DFT results

1. cubic NdCu4Ag (space group F-43m): r²SCAN Nd-5d N(EF) per eV per Nd atom 0.82, Cu-3d N(EF) per eV per Cu atom 0.14, Ag-4d N(EF) per eV per Ag atom 0.024
2. A15 V3Ga (space group Pm-3n): r²SCAN formation energy per atom -0.22 eV atom⁻¹
3. trigonal Sn3S2Se4 (space group P3m1), uniaxial [0001] strain of -0.5%: r2SCAN+D3(BJ) lowest zone-centre optic mode frequency (negative when imaginary) 20.24 cm-1
4. TaNiSi (space group Pnma): r²SCAN bulk modulus 238 GPa
5. Ge/In0.5Al0.5P heterostructure, coherently strained to (110)-oriented Ge: HSE06+SOC (remark: this method failed a lab check: barrier for electrons) conduction band lineup (In0.5Al0.5P measured from Ge) 0.119 eV
6. KTl2Pb2Br7 (space group Imm2): r2SCAN+rVV10 Pb-site Vzz -10.6 ×10²¹ V/m², η of the EFG at Pb 0.98
7. orthorhombic YAsS (space group Pnma): r2SCANh ρ 5.22 g/cm³, decomposition energy (negative if stable) -47 meV/atom
8. tetragonal Cs2PbSi (space group I-4c2): r²SCAN bulk modulus 12 GPa
9. Hf2AlB6 (space group P6/mmm): r²SCAN ρλ along the worst axis 15.4 ×10⁻¹⁶ Ω m²
10. rhombohedral Pb2SnI6 (space group R-3m): rVV10 lowest zone-centre optic mode frequency (negative when imaginary) 15.16 cm-1
11. Ce3PdS6 (space group Cmc21): r²SCAN Ce 5d orbital occupancy per atom 2.1, Ce 4f orbital occupancy per atom 1.0, occupied Ce 4f band center relative to the valence band maximum -1.26 eV, Pd 4d orbital occupancy per atom 9.0, occupied Pd 4d band center relative to the valence band maximum -2.23 eV, S 3p orbital occupancy per atom 4.5
12. monoclinic CoSn6Sb (space group C2/m): r²SCAN plasma frequency 2.43 eV, rms band velocity at the Fermi level 4.30 ×10⁵ m/s, figure of merit ρ0λ 39.6 ×10⁻¹⁶ Ω m², ħω_p,min 2.19 eV, ħω_p (max) 2.71 eV, product of resistivity and electron mean free path along the most favourable axis 31.8 ×10⁻¹⁶ Ω m²
13. tetragonal NbV3O10 (space group P-4m2): r2SCAN+rVV10 average electron effective mass 1.60 m0
14. monolayer PtTe2 on a VN(100) electrode: r2SCAN+rVV10 unrelaxed separation energy per unit area 0.699 J/m2, interface distance d 2.98 Å, contact work function 3.78 eV, vacuum-level shift ΔE_vac upon sheet adsorption 0.627 eV
15. monoclinic Ba2AuZn2 (space group C2/m): r²SCAN theoretical energy gap 0.00 eV
16. Ag2SeS (space group R-3m): r2SCAN+rVV10 ρ 7.15 g/cm³, cohesive energy per atom 3.08 eV atom⁻¹, electronic density of states at the Fermi level N(EF) 0.463 per eV per atom
17. Cs2MgI2Br2 (space group I4/mmm): r²SCAN volume per atom 43.6 Å^3/atom
18. monolayer ZrSe3 on a TaC(100) electrode: r2SCAN+rVV10 (remark: the sheet didn't stay whole) unrelaxed separation energy per unit area 1.403 J/m2, interface distance d 2.877 Å, contact work function 3.632 eV, vacuum-level shift ΔE_vac upon sheet adsorption 1.352 eV
19. Ta6Nb3Ru (space group P21/m): r²SCAN Ta-5d N(EF) per eV per Ta atom 0.96, Nb-4d N(EF) per eV per Nb atom 1.03, Ru-4d N(EF) per eV per Ru atom 0.40
20. rhombohedral Na2PbSnCl6 (space group R3): PBEsol lowest zone-centre optic mode frequency (negative when imaginary) 52.66 cm-1, orientationally averaged electronic relative permittivity εr,∞ 3.775, zero-frequency electronic refractive index (directional average) 1.943, birefringence (ne − no) 0.000
21. orthorhombic Y4Sb3Se (space group Cmmm): r2SCAN+rVV10 elastic stiffness constant C44 31.0 GPa, elastic stiffness constant C55 73.8 GPa, elastic stiffness constant C66 30.4 GPa
22. akimotoite (MgSiO3), Mn substituting for Si, site fraction 1/8: r²SCAN substitution energy 2.54 eV
23. tetragonal CaMnCoGe2 (space group I-4m2): r²SCAN reflectance at a wavelength of 450 nm 44 %, reflectance at a wavelength of 550 nm 49 %, reflectance at a wavelength of 633 nm 46 %, reflectance at a wavelength of 650 nm 46 %
24. C18H13NO4 (space group P-1): r2SCAN+rVV10 volume per atom 9.2 Å^3/atom